DFT results

Calculations on ZrBiGe2O8 in I-4m2, tetragonal with r2SCAN meta-GGA yield an interband ε2 (3 eV) of 1.5 and an interband ε2 (5 eV) of 1.0.
With DD-RSH-CAM, we obtain for tin incorporated on the bismuth sublattice in InBiS3 in P21/m, monoclinic a transition level above valence band (+1/-1) of 1.28 eV and a transition level below conduction band (+1/-1) of 0.80 eV.
With r²SCAN+U+rVV10, we obtain for C7H13FeNO9 in P-1 an elastic constant (C44) of 26.3 GPa, an elastic constant (C55) of 16.6 GPa, an elastic constant (C66) of 9.6 GPa, an elastic constant (C14) of 0.4 GPa, an elastic constant (C15) of 5.7 GPa and an elastic constant (C16) of 0.4 GPa.
Calculations on Tl2CoCr2Se6 in C2/m with r2SCAN meta-GGA yield a magnetisation of 0.24 T and a spin polarisation at Fermi level of 60 %.
With r2SCAN meta-GGA, we obtain for the (100) surface of Li2EuGeS4 in I-42m (ending in 2 S over Li2EuGe, from the bulk band edges) a surface electron affinity of 4.32 eV.
Calculations on a beryllium–scandium defect pair (Be_i–Sc_Ga) in wurtzite gallium nitride with r2SCAN meta-GGA (remark: at or just beyond a band edge in HSE06) yield a transition level above valence band (+2/+1) of 2.69 eV.
With PBEsol+D3, we obtain for Ga3PAs2 in P-3m1, trigonal (at the lattice parameters of In3PAs2) a density of states within about 0.2 eV of the Fermi level of 0.599 states/eV per atom.
With r2SCAN meta-GGA, we obtain for indium(I) sulfide (In2S) in Cmcm, orthorhombic (-4.5% equibiaxial strain in (001)) a lowest optical phonon at the zone centre (negative if imaginary) of -64.76 cm⁻¹.